GGA-PBE run on B2 CoGa [No. 221] finished: magnetic moment = 0.00 μB per formula unit